crystal	symmetry	functional	n(589 nm) at 24° from c	n (λ = 589 nm, E at 28° to a)	real part of the refractive index at 589 nm with the electric field 12° off the b axis
C4H8Br2CdO4Pb2	P-1	r2SCAN+rVV10 shifted to the HSE06 gap	1.90	1.91	1.96